Calculated properties

We ran r²SCAN on CsTlCdTiO4 in I-4 and found that its volume of the conventional unit cell (16 atoms) is 305.3 Å³ and its volume per atom is 19.08 Å³.
When RuNi4Al5 in C2/m is calculated with r2SCAN+rVV10, the unit-cell volume (20 atoms) is 240.3 Å³.
When WTe2 in P-3m1 is calculated with r2SCAN+rVV10, the unit cell volume (12 atoms) is 312.0 Å³ and the volume per atom is 26.00 Å³.
When VFe5S8 in Pm is calculated with CHGNet 0.3.0 (machine-learned potential), the unit cell volume (Z = 1) is 226.1 Å³ and the volume per atom is 16.15 Å³.
We ran r2SCAN+D3(BJ) on SAt in P-1 and found that its unit-cell volume is 152.8 Å³ and its number of formula units Z is 2.
When CaScAu4Ga2 in R-3m is calculated with r²SCAN, the unit cell volume (hexagonal axes) is 460.1 Å³ and the number of atoms in the cell is 24.
We ran r²SCAN on Mg3Rh8Tl4Sn3 in P4/mmm and found that its conventional cell volume (Z = 1) is 316.8 Å³.
We ran HSE06 on Cd2HgBe2S5 in R3m and found that its cell volume V (hexagonal axes) is 624.0 Å³ and its number of atoms in the cell is 30.
We ran SCAN on TiC in P63/mmc and found that its conventional cell volume (4 atoms) is 48.12 Å³ and its volume per atom is 12.03 Å³.
We ran SevenNet-0 (machine-learned potential) on CsTlTe in P3m1 (remark: doubtful: it relaxed to a cell whose proportions differ from the given one's by over 8%) and found that its unit cell volume is 138.1 Å³ and its number of formula units Z is 1.
When Mg2PtSi in P63/mmc is calculated with r²SCAN, the unit-cell volume is 138.2 Å³ and the number of formula units Z is 2.
When Cu2SiTe3 in Cmc21 is calculated with PET-OMAD-S (machine-learned potential), the conventional cell volume (24 atoms) is 614.0 Å³ and the volume per atom is 25.58 Å³.
We ran MEAM (force field) on Mn2FeCo4Ni5 in Pmm2 and found that its unit-cell volume is 135.1 Å³ and its number of formula units Z is 1.
When Ga2Cr3O8 in P1 is calculated with r2SCAN+U, the volume of the conventional unit cell (Z = 1) is 126.9 Å³.
When ScHf4AlN2 in P-6m2 is calculated with PBEsol, the unit-cell volume is 130.2 Å³ and the number of formula units Z is 1.
We ran r²SCAN on HgZnSSe in P3m1 and found that its cell volume is 97.41 Å³ and its number of atoms in the cell is 4.